First-principles data

- InPO4 (space group P3121): DFT-PBEsol unit cell volume 252.7 Å³, number of atoms in the cell 18, volume per atom 14.04 Å³
- Ga4PAs3 (space group P3m1): GFN1-xTB (tight binding) unit cell volume (8 atoms) 188.9 Å³
- ordered AlP0.8Sb0.2 (space group I-4m2): PET-OMAD-S (machine-learned potential) unit cell volume 439.2 Å³, number of atoms in the cell 20, volume per atom 21.96 Å³
- orthorhombic YF3: DFT-r2SCAN unit cell volume (Z = 4) 191.5 Å³
- CaAg3 (space group Pm-3m): DFT-PBE unit cell volume (Z = 1) 85.19 Å³, volume per atom 21.30 Å³
- Hf3TiN (space group C2/m): DFT-r2SCAN unit cell volume (20 atoms) 352.4 Å³
- Li2Ga2Se3S (space group C2): DFT-PBEsol unit cell volume 359.2 Å³, number of atoms in the cell 16
- Bi3ScO6 (space group Iba2): DFT-r2SCAN unit cell volume (Z = 8) 1310 Å³
- SrPdAg (space group P-6m2): optB88-vdW unit cell volume (Z = 1) 75.66 Å³
- orthorhombic antiperovskite Sr3SiO: r2SCAN+rVV10 unit cell volume 506.4 Å³, number of formula units Z 4
- IrTe2 (space group P-3m1): optB88-vdW unit cell volume (Z = 1) 75.78 Å³
- ZnSe (space group P4/nmm): PET-MAD-S 1.6+D3(BJ) (machine-learned potential) unit cell volume 88.47 Å³, number of formula units Z 2
- ScFeNiSi2 (space group I-4m2): DFT-r2SCAN unit cell volume 139.3 Å³, number of atoms in the cell 10, volume per atom 13.93 Å³
- MnNi7 (space group Fm-3m): DFT-r2SCAN unit cell volume (Z = 4) 346.6 Å³
- HfSe2 (space group P21/c): PET-OMAD-S (machine-learned potential) unit cell volume (Z = 4) 265.5 Å³
- RbLiCdS2 (space group C2/m): DFT-PBEsol unit cell volume 504.6 Å³, number of atoms in the cell 20
- CsAgP2S6 (space group Imm2): DFT-PBEsol unit cell volume (Z = 2) 572.8 Å³
- NaCrF6 (space group Fm-3m): DFT-PBEsol unit cell volume (Z = 4) 538.6 Å³, volume per atom 16.83 Å³
- Ag2CrSe2F (space group Pmmn): DFT-r2SCAN unit cell volume (Z = 2) 220.4 Å³
- GeSe2 (space group I-42d): rVV10 (remark: doubtful: it relaxed to a cell whose proportions differ from the given one's by over 8%) unit cell volume (Z = 4) 334.3 Å³
- Zr4CN3 (space group Cmmm): MACE-MPA-0 (machine-learned potential) unit cell volume (16 atoms) 198.2 Å³
- W4Al4BiSb3 (space group Imm2): DFT-PBE unit cell volume (24 atoms) 426.4 Å³
- Cs2NaInF6 (space group Fm-3m): DFT-PBE unit cell volume 747.6 Å³, number of atoms in the cell 40
- Ru3Ir2Co (space group P-3m1): DFT-r2SCAN unit cell volume (6 atoms) 80.66 Å³
- Ni8Ge2As (space group C2/m): DFT-r2SCAN unit cell volume (Z = 2) 254.3 Å³
- Mg4S5O3 (space group R3): BLYP unit cell volume (hexagonal axes, Z = 3) 570.4 Å³
- Nb5W (space group Cmmm): r2SCAN-L unit cell volume 212.7 Å³, number of formula units Z 2, volume per atom 17.72 Å³
- IrAgZn4Si2 (space group P-6m2): DFT (LDA) unit cell volume (8 atoms) 117.4 Å³, volume per atom 14.68 Å³
- RbInBr2 (space group C2/c): DFT-HSE06 (remark: doubtful: it relaxed to a cell whose proportions differ from the given one's by over 8%) unit cell volume (Z = 4) 651.8 Å³
- ZrTiInN (space group P-6m2): DFT-PBE unit cell volume (Z = 2) 128.8 Å³
- NbO2F (space group Cc): r2SCAN+rVV10 unit cell volume (Z = 4) 221.8 Å³, volume per atom 13.86 Å³
- ZrTa3C4 (space group Cmmm): DFT-r2SCAN unit cell volume 184.3 Å³, number of atoms in the cell 16